{"compound": "Sr2SmSbO6", "space_group": "P21/c", "system": "F on O's site, site 4e at 0.18 0.03 0.27, in the growth that favours it most", "method": "r2SCAN with HSE06 band edges", "ΔHf (EF = E_VBM + Eg/2) [eV]": 0.64}
{"compound": "KSb", "space_group": "P2_1/c", "system": "substitutional C on the Sb site, Wyck. 4e, frac. coords 0.32 0.6 0.29, defect's lowest-energy growth limit", "method": "r2SCAN+rVV10 with HSE06 band edges", "ΔHf (EF = E_VBM + Eg/2) [eV]": 3.70}
{"compound": "Ga2TeSe2", "space_group": "I41md", "system": "F on Se's site, in the growth that favours it most", "method": "r2SCAN+rVV10 with HSE06 band edges", "ΔHf (EF = E_VBM + Eg/2) [eV]": 1.49}
{"compound": "InAsS3", "space_group": "Cmc2_1", "system": "S self-interstitial, growth conditions most conducive to defect formation", "method": "r2SCAN+rVV10 with HSE06 band edges", "ΔHf (EF = E_VBM + Eg/2) [eV]": 0.96}
{"compound": "chalcopyrite AgInSe2", "space_group": "I-42d", "system": "Ag vacancy, growth conditions most conducive to defect formation", "method": "r2SCAN+rVV10 with HSE06 band edges", "ΔHf (EF = E_VBM + Eg/2) [eV]": 0.30}
{"compound": "SrSi7N10", "space_group": "Pc", "system": "interstitial H, growth conditions most conducive to defect formation", "method": "r2SCAN with HSE06 band edges", "ΔHf (EF = E_VBM + Eg/2) [eV]": 1.01}
{"compound": "Cd2ZnSe2S", "space_group": "Cmc2_1", "system": "substitutional Li on the Zn site, growth conditions most conducive to defect formation", "method": "r2SCAN+rVV10 with HSE06 band edges", "ΔHf (EF = E_VBM + Eg/2) [eV]": 0.17}
{"compound": "ZnBe2S3", "space_group": "Fdd2", "system": "substitutional Cr on the Zn site, growth conditions most conducive to defect formation", "method": "r2SCAN with HSE06 band edges", "ΔHf (EF = E_VBM + Eg/2) [eV]": 1.04}
{"compound": "K2Ca6Si4O15", "space_group": "P2/c", "system": "Al on Si's site, site 4g at 0.22 0.21 0.24, in the growth that favours it most", "method": "r2SCAN with HSE06 band edges", "ΔHf (EF = E_VBM + Eg/2) [eV]": -0.38}
{"compound": "3C-SiC", "space_group": "F-43m", "system": "substitutional Ru on the C site, growth conditions most conducive to defect formation", "method": "r2SCAN with HSE06 band edges", "remark": "further charges may be stable", "ΔHf (EF = E_VBM + Eg/2) [eV]": 5.97}
{"compound": "SrAl2GeO6", "space_group": "C2/c", "system": "Sr vacancy, growth conditions most conducive to defect formation", "method": "r2SCAN with HSE06 band edges", "remark": "further charges may be stable", "ΔHf (EF = E_VBM + Eg/2) [eV]": 2.05}
{"compound": "zinc-blende InAs", "space_group": "F-43m", "system": "Ir on In's site, in the growth that favours it most", "method": "r2SCAN+rVV10 with HSE06 band edges", "ΔHf (EF = E_VBM + Eg/2) [eV]": 2.41}
{"compound": "Mg2P2Se6", "space_group": "R-3", "system": "interstitial H, in the growth that favours it most", "method": "r2SCAN+rVV10 with HSE06 band edges", "ΔHf (EF = E_VBM + Eg/2) [eV]": 1.57}
{"compound": "ScWN3", "space_group": "R3c", "system": "Mg on Sc's site, in equilibrium with the phases into which the crystal would decompose", "method": "r2SCAN with HSE06 band edges", "ΔHf (EF = E_VBM + Eg/2) [eV]": 1.55}
{"compound": "Cd2OSe", "space_group": "I-42d", "system": "Se antisite on the Cd site, growth conditions most conducive to defect formation", "method": "r2SCAN with HSE06 band edges", "remark": "further charges may be stable", "ΔHf (EF = E_VBM + Eg/2) [eV]": 1.56}
{"compound": "Ag2MgSnS4", "space_group": "P-42m", "system": "substitutional Nd on the Ag site, growth conditions most conducive to defect formation", "method": "r2SCAN with HSE06 band edges", "remark": "further charges may be stable", "ΔHf (EF = E_VBM + Eg/2) [eV]": 1.98}
{"compound": "TbTaO4", "space_group": "C2/c", "system": "Pr on Tb's site, in the growth that favours it most", "method": "r2SCAN with HSE06 band edges", "ΔHf (EF = E_VBM + Eg/2) [eV]": 0.13}
{"compound": "WO3", "space_group": "P-421m", "system": "F on O's site, site 4e at 0.24 0.74 0.51, in the growth that favours it most", "method": "r2SCAN with HSE06 band edges", "remark": "further charges may be stable; The perfect crystal gains by a distortion that a defect or a carrier set off in another calculation, so it is probably unstable at 0 K, and these numbers are for the undistorted form; Its formation energy is below zero at every Fermi level, so either the crystal takes up this defect in bulk, or a competing phase that would limit it isn't listed", "ΔHf (EF = E_VBM + Eg/2) [eV]": -1.29}
{"compound": "AgMg2InS4", "space_group": "I-42m", "system": "Ag antisite on the Mg site, growth conditions most conducive to defect formation", "method": "r2SCAN with HSE06 band edges", "ΔHf (EF = E_VBM + Eg/2) [eV]": 0.42}
{"compound": "K2Mg2AsP", "space_group": "P4mm", "system": "Mg vacancy, in the growth that favours it most", "method": "r2SCAN+rVV10 with HSE06 band edges", "ΔHf (EF = E_VBM + Eg/2) [eV]": 1.59}
{"compound": "Ag4CdSi2S7", "space_group": "Cc", "system": "interstitial H, growth conditions most conducive to defect formation", "method": "r2SCAN with HSE06 band edges", "ΔHf (EF = E_VBM + Eg/2) [eV]": 1.49}
{"compound": "Nb2Ir2GaSb", "space_group": "I-42d", "system": "substitutional Ge on the Sb site, growth conditions most conducive to defect formation", "method": "r2SCAN with HSE06 band edges", "ΔHf (EF = E_VBM + Eg/2) [eV]": 0.18}
{"compound": "Ga2SbSe4", "space_group": "P4/nnc", "system": "Sb vacancy, in the growth that favours it most", "method": "r2SCAN+rVV10 with HSE06 band edges", "ΔHf (EF = E_VBM + Eg/2) [eV]": 0.99}
{"compound": "ordered CdTe0.25Se0.75", "space_group": "R3m", "system": "Te antisite on the Cd site, 3a site at x = 0, y = 0, z = 0.49, growth conditions giving the lowest defect formation energy", "method": "r2SCAN+rVV10 with HSE06 band edges", "remark": "further charges may be stable", "ΔHf (EF = E_VBM + Eg/2) [eV]": 1.75}
{"compound": "Ba3P2Se8", "space_group": "P2_1/c", "system": "substitutional N on the Se site, Wyck. 4e, frac. coords 0.12 0.55 0.15, defect's lowest-energy growth limit", "method": "r2SCAN+rVV10 with HSE06 band edges", "remark": "further charges may be stable", "ΔHf (EF = E_VBM + Eg/2) [eV]": 2.29}
{"compound": "double perovskite Ba2MgWO6", "space_group": "Fm-3m", "system": "substitutional K on the Ba site, growth conditions most conducive to defect formation", "method": "r2SCAN with HSE06 band edges", "remark": "further charges may be stable", "ΔHf (EF = E_VBM + Eg/2) [eV]": 0.14}
{"compound": "ordered InAs0.875P0.125", "space_group": "F-43m", "system": "P self-interstitial, growth conditions most conducive to defect formation", "method": "r2SCAN+rVV10 with HSE06 band edges", "ΔHf (EF = E_VBM + Eg/2) [eV]": 2.48}
{"compound": "InTe", "space_group": "R-3m", "system": "substitutional N on the Te site, growth conditions most conducive to defect formation", "method": "r2SCAN+rVV10 with HSE06 band edges", "ΔHf (EF = E_VBM + Eg/2) [eV]": 2.26}
{"compound": "KNdS2", "space_group": "R-3m", "system": "Ba on K's site, in the growth that favours it most", "method": "r2SCAN+rVV10 with HSE06 band edges", "ΔHf (EF = E_VBM + Eg/2) [eV]": -1.04}
{"compound": "RhSbSe", "space_group": "P2_13", "system": "substitutional P on the Se site, growth conditions most conducive to defect formation", "method": "r2SCAN with HSE06 band edges", "ΔHf (EF = E_VBM + Eg/2) [eV]": 0.65}
{"compound": "α-Zn2V2O7", "space_group": "C2/c", "system": "interstitial Zn, in the growth that favours it most", "method": "r2SCAN with HSE06 band edges", "remark": "further charges may be stable", "ΔHf (EF = E_VBM + Eg/2) [eV]": -0.32}
{"compound": "ZnSiAsP", "space_group": "Cc", "system": "As on P's site, in the growth that favours it most", "method": "r2SCAN with HSE06 band edges", "ΔHf (EF = E_VBM + Eg/2) [eV]": 0.06}